Tl2HgPuSe4 [P2/m]; r2SCAN+rVV10; CBM effective mass 8.30 m₀
lenaite (AgFeS2), at a temperature of 300 K; r²SCAN; phonon thermal conductivity 1.2 W/(m·K); isotopically pure κ_ph 1.2 W/(m·K); lattice thermal conductivity κ_L for 100 nm grains 0.83 W/(m·K); lattice thermal diffusivity (D_lat) 0.66 mm²/s; volumetric specific heat at constant volume 1.82 MJ/(m³ K); heat-capacity-weighted relative anharmonic linewidth (% of phonon frequency) 4.8
BaGaAs [P3m1]; r2SCAN+rVV10 shifted to the HSE06 gap; computed optical absorption onset relative to E_g 0.49 eV; E_onset (direct absorption, α = 10/μm) 1.01 eV; direct optical absorption coefficient α at λ = 589 nm 32 per μm; ideal PCE at 0.5 μm absorber thickness (direct transitions only) 9.5 %
CsSrH2F [P4/mmm]; r2SCAN shifted to the HSE06 gap; n_o(589 nm) 1.68; n_c(589 nm) 1.67
bixbyite In2O3 [Ia-3], Si on In's site next to a vacancy of O; r²SCAN; pairing energy for Si(In)[+1] + V(O)[+2] -> (Si(In)-V(O))[+3] (energy cost of separating the pair) 0.45 eV
K3Cu2O4 [Cmcm], neutral H interstitial, 36-atom cell, from the pure elements; PBEsol; energy of formation -0.57 eV
LaAuAl [Imm2]; r²SCAN; Al 3p electron count per atom (filled states) 2.3; centre of gravity of the occupied Al 3p states with respect to the Fermi energy -2.18 eV
VAu2/AlN(000-1) interface; r²SCAN; interface energy per unit area 1.51 J/m^2